| Compound | Space group | Method | Remark | Result |
|---|---|---|---|---|
| KTh2Se6 | Immm | r2SCAN | - | net magnetic moment 0.00 μB/formula unit |
| Sc16InGe7Se32 | #215 | HSEsol | - | total spin moment 0.00 μB per formula unit |
| Hf2MnNi2 | #71 | r2SCAN | another spin order may be lower | total magnetization per formula unit 3.39 μB |
| Co2Pd3Ni | #1 | PBEsol | another spin order may be lower | net moment per formula unit 5.35 μB |
| Ni5Cu | P-6m2 | LDA | other calculations of this phase find no net moment | magnetic moment 2.61 μB per formula unit |
| Ag3AsS4 | Pmn21 | PBE | - | total magnetic moment 0.00 μB/formula unit |
| Zn2P2S6 | #12 | r2SCANh | - | magnetic moment 0.00 μB per formula unit |
| CsRb2Cu3(AsO4)2 | #166 | r2SCAN | - | total magnetic moment 0.00 μB per formula unit |
| ZrI3 | #59 | r2SCAN+rVV10 | - | net moment per formula unit 0.00 μB |
| Al6PbSi4 | #167 | r2SCAN | - | magnetic moment per formula unit 0.00 μB |
| La11V4O26 | #2 | r2SCAN+U | - | total spin moment per formula unit 1.00 μB |
| InI | #63 | r2SCAN+rVV10 | - | total spin moment 0.00 μB per formula unit |
| AlNiPt2 | P4/mmm | PBEsol | - | magnetic moment 0.42 μB per formula unit |
| MgBe2H6 | #4 | r2SCANh | - | total magnetic moment per formula unit 0.00 μB |
| KCu2TaSe4 | #40 | PBE | - | net moment per formula unit 0.00 μB |
| La2Mn2GeO9 | C2/m | r2SCAN | another spin order may be lower | net moment 6.01 μB/formula unit |
| KC2O2N5 | P21/c | r2SCAN | - | total magnetic moment 0.00 μB/formula unit |
| apatite-type Sr5(AsO4)3F | - | r2SCAN | - | magnetic moment 0.00 μB/formula unit |
| Sc3AsSe2 | #71 | r2SCAN | - | magnetic moment 0.00 μB per formula unit |
| MgO2 | #58 | r2SCAN+rVV10 | - | total magnetic moment per formula unit 0.00 μB |
| Ba4NTe2Cl | #99 | r2SCAN+rVV10 | - | total magnetic moment 0.00 μB/formula unit |
| Hf2Co | #140 | r2SCAN | - | magnetic moment 0.00 μB/formula unit |
| Hg2CdBe3Te6 | #122 | r2SCAN+rVV10 | - | magnetic moment 0.00 μB per formula unit |
| RbTl2(IO3)2I | Cm | r2SCAN | - | magnetic moment per formula unit 0.00 μB |
| HgPd(CN)2 | I4/mmm | LDA | - | magnetic moment 0.00 μB per formula unit |
| Ba2GaO3 | P63mc | r2SCAN | - | magnetic moment per formula unit 0.00 μB |
| Sr2FeZrO6 | P4/mmm | r2SCAN+U | - | magnetic moment per formula unit 4.0 μB |
| AgFeS2 | #82 | mTASK | - | magnetic moment 0.00 μB per formula unit |
| TaNi2Se2S | #11 | r2SCAN+rVV10 | - | magnetic moment per formula unit 0.00 μB |
| Ca3Au4 | #148 | r2SCAN | - | total magnetic moment per formula unit 0.00 μB |
| Pb3Ge2Se6 | R-3c | r2SCAN | - | total magnetization per formula unit 0.00 μB |
| CaNb6Ga | #51 | r2SCAN | - | magnetic moment 0.00 μB per formula unit |